DFT results

| compound | space group | system | theory | remark | result |
|---|---|---|---|---|---|
| Ca1 Cl6 Ti1 Tl1 | No. 15 | - | r2SCAN+U+rVV10 shifted to the HSE06 gap | - | calculated blueshift of the absorption onset from the bandgap 0.16 eV; direct absorption onset at α = 10 μm⁻¹ 4.70 eV; direct absorption coefficient at 589 nm 0.00 per μm; maximum theoretical PV efficiency for a 0.5-micrometer-thick absorber (direct absorption only) 2.8 % |
| Ba2 Mg17 | No. 166 | - | r2SCAN meta-GGA | - | cell volume per atom 26.6 Å³ per atom |
| IrPt | P4/mmm | - | optB86b-vdW | - | cell volume per atom 14.9 Å³ per atom |
| CaAl4O7 | C2/c | O vacancy, site 4e at 0 0.47 0.25 | r2SCAN with HSE06 band edges | further charges may be stable | photoluminescence linewidth at 300 K for recombination of a valence-band hole with the defect in charge state 0 0.81 eV |
| Ca2 O6 Pt1 Zn1 | No. 14 | - | r2SCAN meta-GGA | - | density of states at the Fermi level 0.42 per eV per atom |
| Cl6 Cs1 Fe1 In1 | No. 5 | - | r2SCAN+U+rVV10 | - | me* at 2° from a 5.2 m0; electron effective mass along b 15 m0; electron effective mass at 2° from the normal to the ab plane 39 m0 |
| S3 Se1 Zn4 | No. 31 | - | HSEsol | - | calculated band gap 3.09 eV |
| InSnF3 | Cmc21 | - | r2SCAN + spin-orbit coupling | - | valence-band spin-splitting energy 12 meV; energy separation of the spin-split conduction bands 0.00 meV |
| Ca3SeC3 | Cmmm | - | HSE06 hybrid DFT | - | lowest Γ-point phonon frequency excluding acoustic modes (imaginary reported as negative) 56.05 cm^-1 |
| double perovskite NaCa2IO6 | - | interstitial H atom | r2SCAN with HSE06 band edges | further charges may be stable | (+/−) CTL above the VBM 3.42 eV; (+/−) CTL below the CBM 1.47 eV |
| crystalline Hf3TaN4 gate electrode on a-Al2O3 | - | - | r2SCAN with HSE06 band edges | a learned potential made the glass; doubtful | barrier height ΦBp 3.455 eV |
| Br6 Hg2 K1 Rb1 | No. 146 | - | r2SCAN+rVV10 shifted to the HSE06 gap | - | refractive index extrapolated to infinite wavelength 2.20; optical dielectric constant 4.85; refractive index at 589 nm 2.53; long-wavelength birefringence 0.009; optical anisotropy Δn (589 nm) 0.211; direct absorption onset at α = 1 μm⁻¹ 1.63 eV |